Computed values

N12 predicts that LiNbOsSn (space group F-43m) has a cell volume V of 247.1 Å³ and a number of atoms in the cell of 16.
r2SCAN predicts that Zn3MgS3Te (space group No. 156) has a cell volume V of 180.2 Å³ and a number of formula units Z of 1.
r2SCAN+rVV10 predicts that RbAg (space group Pm-3m) has a cell volume V of 72.34 Å³ and a number of atoms in the cell of 2.
GFN1-xTB (tight binding) gives Al2PAs (space group No. 160) a cell volume V (hexagonal axes) of 257.4 Å³ and a number of formula units Z of 3.
PBEsol gives K3LaI6 (space group Fm-3m) a cell volume V of 2069 Å³ and a number of atoms in the cell of 40.
WC gives AlFeGe (space group No. 107) a cell volume V (Z = 2) of 78.03 Å³.
SevenNet-0 (machine-learned potential) gives Cd2YAsO6 (space group No. 146) a cell volume V (hexagonal axes, Z = 3) of 378.7 Å³.
PET-OMAD-S (machine-learned potential) predicts that SnZr6Ag (space group No. 187) has a cell volume V (Z = 1) of 168.4 Å³.